First-principles data

DFT (r2SCAN) gives the (010) surface plane of Mn3Al2B2 (manganese aluminum boride) [Cmmm, no. 65] (slab: large) a r2SCAN-calculated sulfur adsorption energy ΔE_S of -2.68 eV.